Computed values

r2SCAN run on Y2Rh3Pt (R-3m) finished: incompressibility = 171 GPa
r2SCAN + SOC run on K2GeVF6 (P-1) finished: magnetic anisotropy energy density = 0.0007 MJ/m³, total spin magnetisation (μ₀M_spin) = 0.23 T